Computed values

r²SCAN gives U2AlC2 (R-3m) a unit cell volume (hexagonal axes, 30 atoms) of 432.3 Å³.
r2SCAN+rVV10 predicts that MgCaK2P2 (Ibam) has a unit cell volume (24 atoms) of 664.3 Å³ and a volume per atom of 27.68 Å³.
PBE predicts that zinc blende ZnS has a unit cell volume of 161.7 Å³ and a number of atoms in the cell of 8.
r²SCAN predicts that TiAlLaBaO6 (F-43m) has a unit cell volume of 472.4 Å³, a number of atoms in the cell of 40 and a volume per atom of 11.81 Å³.
PBEsol gives SiGe (P-6m2) a unit cell volume of 85.71 Å³ and a number of formula units Z of 2.
r²SCAN gives Ca2Si3GeO10 (P-1) a unit cell volume of 166.8 Å³, a number of formula units Z of 1 and a volume per atom of 10.43 Å³.
r²SCAN predicts that MoScBiO6 (Pca21) has a unit cell volume (36 atoms) of 456.8 Å³.
r2SCAN50 gives Cd4PbSeTe4 (R3m) a unit cell volume (hexagonal axes, Z = 3) of 1055 Å³.